crystal; space group; method; result; measured
Sr2FeGeN; P21/m; r2SCAN; "ΔE_hull 73 meV atom⁻¹; E_coh 3.98 eV atom⁻¹; density of states at the Fermi level 0.17 per eV per atom; bare electronic specific heat coefficient γ 2.05 mJ/(mol K²); crystallographic density D_x 4.58 g/cm^3"; -
Ta3Al2Si4; C2; r2SCAN; "ΔE_hull 42 meV atom⁻¹; E_coh 5.93 eV atom⁻¹; density of states at the Fermi level 0.16 per eV per atom; bare electronic specific heat coefficient γ 3.42 mJ/(mol K²); crystallographic density D_x 8.70 g/cm^3; E_form (SOC) -0.409 eV atom⁻¹"; -
CoNi2; Immm; r2SCAN; "ΔE_hull 6 meV atom⁻¹; E_coh 4.69 eV atom⁻¹; density of states at the Fermi level 0.75 per eV per atom; bare electronic specific heat coefficient γ 5.28 mJ/(mol K²); crystallographic density D_x 9.24 g/cm^3"; -
PtAuIn4; P4/mmm; r2SCAN; "ΔE_hull 1 meV atom⁻¹; E_coh 3.58 eV atom⁻¹; density of states at the Fermi level 0.33 per eV per atom; bare electronic specific heat coefficient γ 4.74 mJ/(mol K²); crystallographic density D_x 10.39 g/cm^3; E_form (SOC) -0.467 eV atom⁻¹"; -
La9MgIn2; P4/mmm; r2SCAN; "ΔE_hull 19 meV atom⁻¹; E_coh 3.76 eV atom⁻¹; density of states at the Fermi level 1.09 per eV per atom; bare electronic specific heat coefficient γ 30.8 mJ/(mol K²); crystallographic density D_x 6.28 g/cm^3"; -
Ba3Au2Al4; C2/m; r2SCAN; "ΔE_hull 80 meV atom⁻¹; E_coh 3.52 eV atom⁻¹; density of states at the Fermi level 0.62 per eV per atom; bare electronic specific heat coefficient γ 13.14 mJ/(mol K²); crystallographic density D_x 5.85 g/cm^3; E_form (SOC) -0.503 eV atom⁻¹"; -
Ca2MgZn4In3; P-4m2; r2SCAN; "ΔE_hull 97 meV atom⁻¹; E_coh 2.19 eV atom⁻¹; density of states at the Fermi level 0.40 per eV per atom; bare electronic specific heat coefficient γ 9.5 mJ/(mol K²); crystallographic density D_x 5.27 g/cm^3"; -
Sc3S2; R-3m; r2SCAN; "ΔE_hull 8 meV atom⁻¹; E_coh 5.29 eV atom⁻¹; density of states at the Fermi level 0.56 per eV per atom; bare electronic specific heat coefficient γ 6.55 mJ/(mol K²); crystallographic density D_x 3.38 g/cm^3"; -
ScMnP; P-62m; r2SCAN; "ΔE_hull 24 meV atom⁻¹; E_coh 4.65 eV atom⁻¹; density of states at the Fermi level 0.32 per eV per atom; bare electronic specific heat coefficient γ 2.25 mJ/(mol K²); crystallographic density D_x 4.71 g/cm^3"; -
Sr3Au3Al2; Cmcm; r2SCAN; "ΔE_hull 32 meV atom⁻¹; E_coh 3.54 eV atom⁻¹; density of states at the Fermi level 0.45 per eV per atom; bare electronic specific heat coefficient γ 8.48 mJ/(mol K²); crystallographic density D_x 7.31 g/cm^3; E_form (SOC) -0.704 eV atom⁻¹"; -
La6Co2Sb; Immm; r2SCAN; "ΔE_hull 127 meV atom⁻¹; E_coh 4.23 eV atom⁻¹; density of states at the Fermi level 0.83 per eV per atom; bare electronic specific heat coefficient γ 17.55 mJ/(mol K²); crystallographic density D_x 6.70 g/cm^3; E_form (SOC) -0.279 eV atom⁻¹"; -
Nd6Pd13Zn4; Im-3m; r2SCAN; "ΔE_hull 0.0 meV atom⁻¹; density of states at the Fermi level 0.33 per eV per atom; bare electronic specific heat coefficient γ 17.7 mJ/(mol K²); crystallographic density D_x 9.39 g/cm^3"; -
FeRh6Ga; C2/m; r2SCAN; "ΔE_hull 55 meV atom⁻¹; E_coh 5.24 eV atom⁻¹; density of states at the Fermi level 0.73 per eV per atom; bare electronic specific heat coefficient γ 13.68 mJ/(mol K²); crystallographic density D_x 11.33 g/cm^3"; -
CaInAl; Pnma; r2SCAN; "ΔE_hull 51 meV atom⁻¹; E_coh 3.12 eV atom⁻¹; density of states at the Fermi level 0.30 per eV per atom; bare electronic specific heat coefficient γ 2.10 mJ/(mol K²); crystallographic density D_x 4.07 g/cm^3"; -
Ba6RhPd2Pt; R3; r2SCAN; "ΔE_hull 63 meV atom⁻¹; E_coh 3.61 eV atom⁻¹; density of states at the Fermi level 0.61 per eV per atom; bare electronic specific heat coefficient γ 14.3 mJ/(mol K²); crystallographic density D_x 5.71 g/cm^3; E_form (SOC) -0.437 eV atom⁻¹"; -
Ba2Sb; I4/mmm; r2SCAN+rVV10; "ΔE_hull 22 meV atom⁻¹; E_coh 3.52 eV atom⁻¹; density of states at the Fermi level 0.45 per eV per atom; bare electronic specific heat coefficient γ 3.18 mJ/(mol K²); crystallographic density D_x 5.15 g/cm^3; E_form (SOC) -1.101 eV atom⁻¹"; density = 5.23 g/cm³ (La2Sb type, X-ray diffraction)
Hf6NiAl2; P-62m; r2SCAN; "ΔE_hull 0.0 meV atom⁻¹; E_coh 5.92 eV atom⁻¹; density of states at the Fermi level 0.80 per eV per atom; bare electronic specific heat coefficient γ 17.01 mJ/(mol K²); crystallographic density D_x 11.22 g/cm^3; E_form (SOC) -0.373 eV atom⁻¹"; -
CoIrZnAl; F-43m; r2SCAN; "ΔE_hull 75 meV atom⁻¹; E_coh 4.70 eV atom⁻¹; density of states at the Fermi level 0.23 per eV per atom; bare electronic specific heat coefficient γ 2.16 mJ/(mol K²); crystallographic density D_x 11.15 g/cm^3; E_form (SOC) -0.462 eV atom⁻¹"; -
Sc6Au5Zn; Cmmm; r2SCAN; "ΔE_hull 0.0 meV atom⁻¹; E_coh 4.35 eV atom⁻¹; density of states at the Fermi level 0.58 per eV per atom; bare electronic specific heat coefficient γ 16.6 mJ/(mol K²); crystallographic density D_x 9.48 g/cm^3; E_form (SOC) -0.823 eV atom⁻¹"; -
Sr2AgZn; P21/m; r2SCAN; "ΔE_hull 6 meV atom⁻¹; E_coh 2.22 eV atom⁻¹; density of states at the Fermi level 0.67 per eV per atom; bare electronic specific heat coefficient γ 6.36 mJ/(mol K²); crystallographic density D_x 4.57 g/cm^3"; -
Sc3GaAl2; P4/mmm; r2SCAN; "ΔE_hull 39 meV atom⁻¹; E_coh 4.21 eV atom⁻¹; density of states at the Fermi level 0.38 per eV per atom; bare electronic specific heat coefficient γ 5.40 mJ/(mol K²); crystallographic density D_x 3.77 g/cm^3"; -
B20 rhodium silicide (RhSi); P2_13; r2SCAN; "ΔE_hull 39 meV atom⁻¹; E_coh 5.86 eV atom⁻¹; density of states at the Fermi level 0.12 per eV per atom; bare electronic specific heat coefficient γ 0.56 mJ/(mol K²); crystallographic density D_x 8.48 g/cm^3"; density = 8.51 g/cm³ (cubic)
ordered CoTe0.5Se1.5; C2/m; r2SCAN+rVV10; "ΔE_hull 51 meV atom⁻¹; E_coh 3.70 eV atom⁻¹; density of states at the Fermi level 0.48 per eV per atom; bare electronic specific heat coefficient γ 3.42 mJ/(mol K²); crystallographic density D_x 7.04 g/cm^3; E_form (SOC) -0.271 eV atom⁻¹"; -
EuThTe6; Amm2; r2SCAN+rVV10; "ΔE_hull 0.0 meV atom⁻¹; E_coh 4.06 eV atom⁻¹; density of states at the Fermi level 0.56 per eV per atom; bare electronic specific heat coefficient γ 10.56 mJ/(mol K²); crystallographic density D_x 7.57 g/cm^3; E_form (SOC) -1.086 eV atom⁻¹"; -